Simulation summary

BLYP run on tetragonal Na3SbS4 [P-421c] finished: cell volume V = 448.8 Å³, number of atoms in the cell = 16
PET-OMAD-S (machine-learned potential) run on Al7Mo [P2/m, no. 10] finished: cell volume V (Z = 1) = 124.8 Å³
Stillinger-Weber (force field) run on Cd4Hg2Se5Te [Cm] finished: cell volume V = 689.5 Å³, number of atoms in the cell = 24
hybrid DFT (HSE06) run on BGa2In2NP4 [Cm, no. 8] finished: cell volume V = 363.7 Å³, number of formula units Z = 2, volume per atom = 18.19 Å³